BaHf2O5 (C2/m), Hf_Ba defect, site 4i at 0.15 0 0.5; r²SCAN with HSE06 band edges (remark: further charges may be stable); (+2/+1) double donor level above the valence band: 4.27 eV; (+2/+1) double donor level below the conduction band: 0.84 eV
Sm2O2Te(101) (I4/mmm)/YPO4(100) (I4_1/amd) interface; r²SCAN+rVV10; ideal work of separation (W_sep): 0.74 J/m^2; minimum distance across the interface d_min: 2.19 Å; dipole-induced potential shift at the interface: -1.36 eV